Simulation summary

Calculations on the Eu(W) defect in monoclinic W2SeS3 [Pm] (Wyckoff site 1a, x = 0, y = 0, z = 0) with r2SCAN+rVV10 with HSE06 band edges yield an unpaired-electron count n_unp at a net charge of 0 of 5, an unpaired-electron count n_unp at a net charge of -1 of 6, an unpaired-electron count n_unp at a net charge of -2 of 7 and an unpaired-electron count n_unp at a net charge of -3 of 8.
With HSE, we obtain for monoclinic Sr6Se3TeS2 [C2/m] a calculated direct band gap of 2.963 eV.